First-principles data

Calculations on ilmenite NiO₃Ti [R-3] with r²SCAN+U (remark: in its own antiferromagnetic order) yield a total spin moment per formula unit of 0.00 μB.
With PBEsol+SOC, we obtain for Gd₃SSc [Pm-3m] (remark: another spin order may be lower) a magnetic moment of 22.27 μB per formula unit.
With DFT (r2SCAN), we obtain for BN₂Na₃ [P2₁/c] a magnetic moment of 0.00 μB per formula unit.
With DFT (r2SCAN), we obtain for LuCo4Ge7 [P-43m] a magnetic moment per formula unit of 0.00 μB.
Calculations on ScBeCH [R-3m] with DFT (PBEsol) yield a magnetic moment of 0.00 μB per formula unit.
With r²SCAN+rVV10, we obtain for mariinskite (BeCr₂O₄) a net moment per formula unit of 0.00 μB.
Calculations on OsSb₂Zr₆ [P-62m] with DFT (r2SCAN) yield a total magnetic moment of 0.00 μB per formula unit.
Calculations on Tm3B49C7 [P1] with DFT (r2SCAN) (remark: 4f moments left out) yield a magnetic moment of 0.00 μB per formula unit.
Calculations on MgSc2Te4 [R-3m] with r²SCAN+rVV10 yield a total magnetic moment of 0.00 μB per formula unit.
With LDA+U, we obtain for CN₂Nd₂O₂ [P-3m1] (remark: other calculations of this phase find no net moment) a net magnetic moment of 6.00 μB/formula unit.
With hybrid DFT (HSE06), we obtain for AgBi₅Nb₄O₁₈ [Pmc2₁] a total magnetic moment of 0.00 μB per formula unit.
With r²SCAN+D4, we obtain for BiN [P4/nmm] a net moment of 0.00 μB/formula unit.